Calculated properties

According to PBEsol+DMFT, Cu2FeIr (P4mm) (remark: not the ground state) has a Sommerfeld coefficient of 25.756 mJ/(mol K²).

According to PBEsol+DMFT, O6Ru2V (P4_2/mnm) has a Sommerfeld coefficient of 18.639 mJ/(mol K²).

According to PBEsol+DMFT, CoFe5Ni (R3m) has a Sommerfeld coefficient of 58.170 mJ/(mol K²).

At the PBEsol+DMFT level, In2MnZr6 (P-62m) shows a Sommerfeld coefficient of 16.515 mJ/(mol K²).

According to PBEsol+DMFT, Ir3Rh (Cmmm) has a Sommerfeld coefficient of 10.456 mJ/(mol K²).

According to PBEsol+DMFT, Ag3Ni2Zr (P6/mmm) has a Sommerfeld coefficient of 9.708 mJ/(mol K²).

According to PBEsol+DMFT, SiTi3 (Fm-3m) has a Sommerfeld coefficient of 33.212 mJ/(mol K²).

According to PBEsol+DMFT, AsC2SeV4 (P-6m2) has a Sommerfeld coefficient of 17.688 mJ/(mol K²).

According to PBEsol+DMFT, Cr5Ru3 (Cmmm) has a Sommerfeld coefficient of 19.088 mJ/(mol K²).

At the PBEsol+DMFT level, TiW2 (P-3m1) shows a Sommerfeld coefficient of 8.943 mJ/(mol K²).

According to PBEsol+DMFT, Co2IrAl3 (P4/mmm) has a Sommerfeld coefficient of 10.950 mJ/(mol K²).

According to PBEsol+DMFT, Cs2NiRhS4 (P2/m) (superlattice with 1/1 periodicity) has a Sommerfeld coefficient of 27.160 mJ/(mol K²).

According to PBEsol+DMFT, Ag3Ti2 (Cmcm) has a Sommerfeld coefficient of 27.430 mJ/(mol K²).

At the PBEsol+DMFT level, In2Ni (Fm-3m) (remark: doubtful: the k-mesh, or the interpolation on it, may be too coarse) shows a Sommerfeld coefficient of 3.456 mJ/(mol K²).

According to PBEsol+DMFT, 2H-Se2V has a Sommerfeld coefficient of 16.407 mJ/(mol K²).

According to PBEsol+DMFT, FeMgSc2 (P4/mmm) has a Sommerfeld coefficient of 5.092 mJ/(mol K²).